First-principles data

OFR2 gives Li4Ag3 (I4/mmm) a D(E) averaged from about 0.2 eV below to about 0.2 eV above EF of 0.308 states/eV per atom.
HSE gives NpSb2 (P4/nmm) (remark: not the ground state) a D(E) averaged from about 0.2 eV below to about 0.2 eV above EF of 0.339 states/eV per atom, a spin polarization P close to the Fermi level of 21.53 % and a largest on-site spin moment of 3.201 μB. Measurements on NpSb2 (LaSb2 type, Cmce) find an ordered moment of 1.9 μB (for Np).
GGA-PBEsol gives SrRuCuSi2 (I-4m2) a K0 of 93 GPa.
r²SCAN predicts that Ti6Mo2AlCo3 (Cmmm) has a formation enthalpy of -0.28 eV atom⁻¹.